{"formula": "cubic VCr2Mn", "sg": "F-43m", "xc": "r²SCAN", "cell volume V [Å³]": 210.1, "number of atoms in the cell": 16}
{"formula": "orthorhombic La6Zn4CdSi", "sg": "Cmmm", "xc": "HSE", "cell volume V (24 atoms) [Å³]": 655.2}
{"formula": "monoclinic Ni2Ag5", "sg": "C2/m", "xc": "HSEsol+SOC", "cell volume V (14 atoms) [Å³]": 208.1}
{"formula": "triclinic H2GaBr5", "sg": "P1", "xc": "HSE06+D3(BJ)", "cell volume V [Å³]": 215.6, "number of formula units Z": 1}
{"formula": "cubic Li12CH16", "sg": "I-43m", "xc": "r²SCAN", "cell volume V (Z = 2) [Å³]": 525.5, "volume per atom [Å³]": 9.060}
{"formula": "hexagonal Rh4Co5Ni", "sg": "P-6m2", "xc": "GGA-PBEsol", "cell volume V (Z = 1) [Å³]": 118.6, "volume per atom [Å³]": 11.86}
{"formula": "Hf2Zr2C3N", "sg": "R3m", "xc": "DFT-LDA", "cell volume V (hexagonal axes, 24 atoms) [Å³]": 290.1, "volume per atom [Å³]": 12.09}
{"formula": "tetragonal PtNiCuAl3", "sg": "P4mm", "xc": "HSE", "cell volume V (Z = 1) [Å³]": 78.80}
{"formula": "orthorhombic V2HfTa2C5", "sg": "Immm", "xc": "GGA-PBEsol", "cell volume V (Z = 2) [Å³]": 208.3, "volume per atom [Å³]": 10.42}
{"formula": "orthorhombic YTi2Si", "sg": "Cmcm", "xc": "r²SCAN", "cell volume V [Å³]": 317.4, "number of formula units Z": 4}
{"formula": "monoclinic PtPd3Te8", "sg": "C2/m", "xc": "rev-vdW-DF2", "cell volume V (24 atoms) [Å³]": 598.2}
{"formula": "tetragonal Li2BaSnS4", "sg": "I-42m", "xc": "vdW-DF-cx", "cell volume V [Å³]": 372.8, "number of atoms in the cell": 16, "volume per atom [Å³]": 23.30}
{"formula": "monoclinic Ag2SbCl8", "sg": "C2/m", "xc": "r2SCAN+rVV10", "cell volume V [Å³]": 573.5, "number of formula units Z": 2}
{"formula": "LaAlGe", "sg": "I41md", "xc": "r²SCAN", "cell volume V [Å³]": 282.8, "number of atoms in the cell": 12}
{"formula": "orthorhombic BiGaO3", "sg": "Pcca", "xc": "HSE", "cell volume V [Å³]": 280.4, "number of formula units Z": 4}
{"formula": "tetragonal BaInGaTe4", "sg": "P-42m", "xc": "MACE-MPA-0 (machine-learned potential)", "cell volume V (14 atoms) [Å³]": 540.0}